Simulation summary

Li$_4$MgTe$_3$ in P$\bar{4}$3m was studied in r2SCAN+rVV10, where its net magnetic moment equals 0.00 μB per formula unit. Within r2SCAN+U, Na$_3$FeO$_3$ in Cc is found to have a net magnetic moment of 0.00 μB per formula unit. Within vdW-DF-C09, Rb4TiVF10 in C2/m (remark: another spin order may be lower) is found to have a net magnetic moment of 3.00 μB per formula unit. Na$_3$Tl$_3$RuO$_8$ in C2/m was studied in DFT (r2SCAN), where its net magnetic moment equals 2.00 μB per formula unit. Within r2SCAN+rVV10, methane in I$\bar{4}$2m is found to have a net magnetic moment of 0.00 μB per formula unit. La$_3$FeO in Pm$\bar{3}$m was studied in LDA+U (remark: other calculations of this phase find no net moment), where its net magnetic moment equals 3.47 μB per formula unit. Within DFT-PBE, CrRuAs in Pnma is found to have a net magnetic moment of 0.00 μB per formula unit. Within DFT (r2SCAN), magnesium dichloride in Pa$\bar{3}$ is found to have a net magnetic moment of 0.00 μB per formula unit.